DFT results

We ran r2SCAN+rVV10 shifted to the HSE06 gap on Rb$_{3}$CuCl$_{5}$ (#72) and found that its calculated E$_{onset}$ − E$_{g}$ is 0.06 eV, its optical absorption edge at 10 μm⁻¹ (direct transitions only) is 3.67 eV, its α$_{direct}$ at λ = 589 nm is 0.00 per μm and its ideal solar cell efficiency for a 0.5 μm thick absorber with direct absorption only is 13.9 %.
When indium monophosphide (InP) (#136) is calculated with r2SCAN+rVV10 shifted to the HSE06 gap, the calculated E$_{onset}$ − E$_{g}$ is 0.06 eV, the optical absorption edge at 10 μm⁻¹ (direct transitions only) is 2.83 eV, the α$_{direct}$ at λ = 589 nm is 4.4 per μm and the ideal solar cell efficiency for a 0.5 μm thick absorber with direct absorption only is 28.6 %.